Crystal & Space group & Case & Method & Remark & Result \\
\hline
Sc2N & I41/amd, No. 141 & - & r2SCAN & - & resistivity times mean free path, ρλ (along c) 16.80 10⁻¹⁶ Ω m² \\
Au2BaSiTe3Se & P1, No. 1 & -0.8% uniaxial strain along [100] & r2SCAN & - & energy relative to the unstrained cell 0.152 meV/atom; uniaxial stress, positive in tension -0.186 GPa \\
Y2TeSe2 & Immm, No. 71 & Te-site N, in the growth that favours it most & r²SCAN+rVV10 with HSE06 band edges & further charges may be stable & formation energy with Fermi level in mid gap 2.89 eV \\
ScLiCs2I6 & P-3m1, No. 164 & - & r²SCAN+rVV10 & - & mean on site force constant (Cs) 14 N/m; mean on site force constant (Li) 21 N/m; mean on site force constant (Sc) 106 N/m; mean on site force constant (I) 46 N/m \\
hexagonal La2O3 & - & La monovacancy & HSE06 & shallow levels aren't counted & lowest stable charge -3 e \\
MoTaTi4 & C2/m, No. 12 & - & r2SCAN & - & elastic constant (C11) 225 GPa; elastic constant (C12) 105 GPa; elastic constant (C13) 108 GPa; elastic constant (C22) 202 GPa; elastic constant (C23) 98.4 GPa; elastic constant (C33) 225 GPa \\
In2Cu2SeS3 & C2, No. 5 & Cu-site Mg & HSE06 & - & transition level above valence band (+1/0) 1.08 eV; transition level below conduction band (+1/0) 0.01 eV \\
(1 1 0) Cd2HgMgS4 surface & I-42m, No. 121 & outermost layer MgHgS2, subsurface Cd2S2, from the bulk band edges & HSE06 & - & surface electron affinity 4.5 eV \\
elpasolite YLiCs2Cl6 & Fm-3m, No. 225 & free holes & HSE06 with spin–orbit coupling & - & Seebeck coefficient at 300 K (doping 1e+18 per cm³) 722 μV/K; Seebeck coefficient at 300 K (doping 1e+19 per cm³) 524 μV/K; Seebeck coefficient at 300 K (doping 1e+20 per cm³) 328 μV/K; Seebeck coefficient at 300 K (doping 1e+21 per cm³) 141 μV/K \\
Pt5Rh & P4/mmm, No. 123 & +1.5% biaxial strain in the (001) plane & r2SCAN & - & theoretical band gap 0.0 eV \\
Al4Y2Sr6O15 & C2, No. 5 & O-site N, site 2a at 0 0.5 0 & r²SCAN with HSE06 band edges & - & emission width at 300 K (electron capture at charge 0) 0.73 eV \\
Al2BaSi2 & Cmcm, No. 63 & - & r2SCAN & - & electron phonon coupling lambda 0.43; three lowest branches share of lambda 22 %; superconducting temperature 0.40 K; superconducting temperature anisotropic 1.4 K; superconducting temperature by McMillan's formula 0.47 K; superconducting temperature by Allen and Dynes formula 0.48 K \\
AlPS4 & I-4, No. 82 & - & r2SCAN & signs depend on the cell's orientation & piezoelectric strain coefficient (d14) -0.3 pC/N; piezoelectric strain coefficient (d15) 0.0 pC/N; piezoelectric strain coefficient (d31) -3.0 pC/N; piezoelectric strain coefficient (d36) -10.7 pC/N \\
CuSn2As3 & Imm2 & no spin & r²SCAN+rVV10 & - & density 5.76 g/cm³; cohesive energy 3.47 eV/atom; states at Fermi level 0.064 per eV per atom \\
erniggliite (SnTl2As2S6) & - & - & HSE06 with spin–orbit coupling & - & undoped conductivity over relaxation time (900 K) 0.00039 ×10¹⁸ per Ω m s \\
KCuHgF6 & P312 & - & r2SCAN & - & energy above hull 21 meV/atom; cohesive energy 3.15 eV/atom; density 4.61 g/cm³; formation energy with spin-orbit coupling -1.978 eV/atom \\